First-principles data

We ran TM on YNi2SiP (I4mm) and found that its unit cell volume is 140.5 Å³ and its number of atoms in the cell is 10. When ScBN2 (P-6m2) is calculated with rVV10, the unit cell volume is 45.45 Å³, the number of formula units Z is 1 and the volume per atom is 11.36 Å³.